Computed values

Calculations on MnPt3 (P6_3/mmc, #194) with GGA-PBEsol yield a heat of formation of -0.2 eV atom⁻¹.